First-principles data

* SrSiN$_{2}$ [P2$_{1}$/c], (0 1 0) surface, terminated by Sr over N: r2SCAN meta-GGA surface energy γ 1.65 J/m^2
* SrGa$_{2}$B$_{2}$O$_{7}$ [Cmcm]: r2SCAN meta-GGA root-mean-square displacement of Sr along one axis at 0 K 0.042 Å, root-mean-square displacement of Ga along one axis at 0 K 0.038 Å, root-mean-square displacement of B along one axis at 0 K 0.055 Å, root-mean-square displacement of O along one axis at 0 K 0.059 Å
* Ga4AsP3 [P-43m]: r²SCAN + spin-orbit coupling S$_{undoped}$(900 K) 32 uV/K
* HgAsP [C2]: DFT (PBEsol) cell parameter a 7.031 Å, unit cell dimension b 5.533 Å, c-axis lattice parameter 6.803 Å, calculated density 7.950 g/cm^3, avg. NN distance r$_{NN}$ 2.485 Å, interaxial angle β in the conventional cell 104.6 °
* Y4Zr [I4/m]: r2SCAN meta-GGA atomic volume 30.7 Å^3/atom
* Ca3Ag6As4S12 [R3]: r2SCAN meta-GGA bulk modulus K 34 GPa
* Cu$_{2}$RhTe$_{4}$ [Imma]: r2SCAN meta-GGA Fermi-level density of states g(E$_{F}$) in the presence of SOC 0.57 per eV per atom
* 55.8Ta$_{2}$O$_{5}$·33.3GeO$_{2}$·10.8Nb$_{2}$O$_{5}$ glass: r²SCAN+rVV10 (remark: a learned potential made the glass) mass density (ρ) 6.429 g/cm^3, elastic modulus 86.576 GPa, average cation coordination number 5.339, average bond distance 1.921 Å, energy of formation -2.765 eV atom⁻¹
* C$_{30}$H$_{18}$N$_{4}$ [P-1]: r²SCAN+rVV10 number of electrons in occupied 2p states per C atom 2.7, mean energy of the filled carbon 2p states measured from the valence band edge -5.15 eV, number of electrons in occupied 1s states per H atom 0.7, mean energy of the filled hydrogen 1s states measured from the valence band edge -5.65 eV, number of electrons in occupied 2p states per N atom 3.5, mean energy of the filled nitrogen 2p states measured from the valence band edge -3.84 eV
* Sr$_{3}$Mn$_{2}$N$_{4}$ [Pnna]: HSE06 hybrid DFT theoretical band gap E$_{g}$ 1.36 eV
* Y5Mg [Cm]: r2SCAN meta-GGA logarithmic derivative of the magnetic moment with respect to volume 0.66, inverse volume compressibility 39.7 GPa
* NiSn$_{3}$F$_{9}$ [Cc]: r²SCAN+U m$_{e}$* 1.60 m0